DFT results

According to PET-OMAD, quasi-harmonic to first order (on a structure that the potential relaxed and DFT didn't), Rh$_2$Te$_3$ (space group R-3c) has a mean linear thermal expansion at 300 K by a learned potential of 8.1 10⁻⁶/K, a thermal expansion along a at 300 K by a learned potential of 16.5 10⁻⁶/K, a thermal expansion along b at 300 K by a learned potential of 16.5 10⁻⁶/K and a thermal expansion along c at 300 K by a learned potential of -8.7 10⁻⁶/K.